Computed values

DFT (r2SCAN) gives Na2(N3)Cl (R-3m) a volume of the unit cell (hexagonal axes) of 310.7 Å³ and a number of atoms in the cell of 18.